Q: What does r²SCAN give for Si(100) contacted by Ca5Si3, with Pd segregated at the interface?
A: The interfacial energy per unit area (γ_int) is 0.09 J/m².

Q: What does PET-MAD-S 1.6+D3(BJ) (machine-learned potential) give for ScBiSb2Se2Te4 [Pm] (+1% biaxial strain in the (010) plane)?
A: The strain-induced change in total energy is 0.995 meV/atom and the average in-plane stress (tensile positive) is 0.497 GPa.

Q: What does r²SCAN+rVV10 give for GaLa5Se8 [I-4]?
A: The La-projected mean phonon frequency is 106 cm^-1, the Ga-projected mean phonon frequency is 61 cm^-1 and the Se-projected mean phonon frequency is 128 cm^-1.

Task: estimate the r²SCAN result for ordered MgIn0.5Ga1.5 [C2/c].
Answer: mean atoms-in-molecules (AIM) charge on Mg 1.50 e, mean atoms-in-molecules (AIM) charge on In -0.93 e and mean atoms-in-molecules (AIM) charge on Ga -0.69 e

Q: What does r²SCAN+rVV10 give for CsLi2OsCl8 [P-1]?
A: The E_above_hull is 81 meV/atom, the cohesive energy (E_coh) is 3.35 eV/atom, the theoretical density is 3.39 g/cm3 and the formation energy per atom including spin-orbit coupling is -1.427 eV/atom.

Q: What does N12 give for PbGe3Si14C2 [Pm] (biaxially strained by +2% in the (100) plane)?
A: The strain-induced change in total energy is 9.747 meV/atom and the average in-plane stress (tensile positive) is 4.154 GPa.

Q: What does r²SCAN+rVV10 give for tetragonal Pb2ZrTiO6(110) [perovskite (100)] covered by rock-salt NiO(100)?
A: The work of separation is 2.30 J/m², the shortest interatomic distance across the interface is 2.10 Å and the interface dipole is 0.582 eV.

Q: What does r²SCAN give for GaCdAsS [R3m] (remark: doubtful)?
A: The c-axis phonon thermal conductivity κph at T = 300 K is 12.03 W m⁻¹ K⁻¹.

Q: What does r²SCAN give for Pd4MgSr2Si3 [P-4m2]?
A: The avg. Bader vol. (Sr) is 17.8 Å^3, the avg. Bader vol. (Mg) is 6.5 Å^3, the avg. Bader vol. (Pd) is 23.8 Å^3 and the avg. Bader vol. (Si) is 18.1 Å^3.

Q: What does r²SCAN+rVV10 give for cervantite (SbO2)?
A: The atomization energy per atom is 4.40 eV/atom.
In experiments on SbO2 (phase not stated), the cohesive energy is 4.1853 eV per atom (0 K).

Task: estimate the r²SCAN+rVV10 result for Cs3As2Cl9 [P-3m1].
Answer: avg. Bader vol. (Cs) 36.1 Å^3, avg. Bader vol. (As) 14.0 Å^3 and avg. Bader vol. (Cl) 30.6 Å^3

Task: estimate the GFN1-xTB (tight binding) result for ZrSe2 [R3m] (remark: doubtful: it relaxed to a cell whose proportions differ from the given one's by over 8%).
Answer: minimum optical phonon frequency ω_min at the Γ point (imaginary modes negative) 83.32 cm^-1

Q: What does HSE06 give for Cd2SiO4 [I-42d] (remark: doubtful: it includes the strain energy of another functional's geometry)?
A: The formation energy is -1.93 eV/atom.

Task: estimate the r²SCAN+rVV10 with HSE06 band edges result for the Tb_Cd defect in ordered CdSe0.2S0.8 [R3m] (under growth conditions most conducive to the defect, on the 3a site at (0, 0, 0.8)) (remark: further charges may be stable).
Answer: E_form at the VBM (q = +1) -0.35 eV and E_form at the VBM (q = 0) 1.34 eV

Q: What does r²SCAN give for SnTi4P2S [P-6m2]?
A: The ωp is 3.20 eV, the Fermi-surface rms average of vF is 3.17 ×10⁵ m/s, the λ × ρ0 is 16.4 ×10⁻¹⁶ Ω m², the smallest intraband plasma frequency is 2.23 eV, the maximum Drude plasma frequency is 3.59 eV and the product of resistivity and electron mean free path along the most favourable axis is 13.5 ×10⁻¹⁶ Ω m².

Task: estimate the HSE06 result for As2O3 [P21].
Answer: theoretical smallest direct band-gap energy Eg,dir 4.75 eV and theoretical band gap including spin-orbit coupling 4.59 eV
In the lab, As2O3 (monoclinic, P21/c) shows a band gap of 4.0 eV. In the lab, As2O3 (phase not stated) shows a band gap of 4.0 eV (approximate value).